First-principles data

## Pd4SrTe2 [P4_2/mnm]
DFT (r2SCAN) results
ρ × λ (worst axis): 58.6 ×10⁻¹⁶ Ω m²

## BaAg6In6 [Immm]
DFT (r2SCAN) results
ħω_p: 4.65 eV
root-mean-square Fermi velocity: 7.72 ×10⁵ m/s
figure of merit ρ_0λ: 18.9 ×10⁻¹⁶ Ω m²
smallest intraband plasma frequency: 4.23 eV
maximum Drude plasma frequency: 5.34 eV
ρ_0λ along the best axis: 15.0 ×10⁻¹⁶ Ω m²